Calculated properties

Q: What does SevenNet-0 (machine-learned potential) give for zinc-blende ZnS (F-43m) (+2.4% biaxial strain in the (001) plane, other dimensions held)?
A: The energy relative to the unstrained cell is 10.86 meV/atom and the mean in-plane stress, positive in tension is 3.411 GPa.

Task: estimate the DFT-r2SCAN result for 2H-Ag (+3% uniaxial strain along [1-100]) (remark: doubtful).
Answer: energy relative to the unstrained cell 4.719 meV/atom

Q: What does PET-OMat-S (machine-learned potential) give for hexagonal close-packed Zr (+2.4% uniaxial strain along [11-20], other dimensions held)?
A: The energy relative to the unstrained cell is 5.186 meV/atom and the uniaxial stress, positive in tension is 2.991 GPa.

Q: What does MACE-MPA-0 (machine-learned potential) give for cristobalite-like BPO₄ (+1% biaxial strain in the (110) plane)?
A: The energy relative to the unstrained cell is 1.123 meV/atom and the mean in-plane stress, positive in tension is 1.611 GPa.

Task: estimate the LAK result for GaInP₂ (P3m1, No. 156) (+1.2% uniaxial strain along [0001]).
Answer: energy relative to the unstrained cell 1.232 meV/atom and uniaxial stress, positive in tension 1.417 GPa

Q: What does DFT-r2SCAN give for Na2Te (Fm-3m) (-2% uniaxial strain along [001])?
A: The energy relative to the unstrained cell is 1.469 meV/atom and the uniaxial stress, positive in tension is -0.544 GPa.

Q: What does PET-OMAD-S+D3(BJ) (machine-learned potential) give for ScAlN2 (R-3m) (+0.8% biaxial strain in the (0001) plane)?
A: The energy relative to the unstrained cell is 2.062 meV/atom and the mean in-plane stress, positive in tension is 4.287 GPa.

Q: What does DFT-PBE give for Mg3NF3 (Pm-3m) (-1.2% biaxial strain in the (111) plane)?
A: The energy relative to the unstrained cell is 2.466 meV/atom and the mean in-plane stress, positive in tension is -2.889 GPa.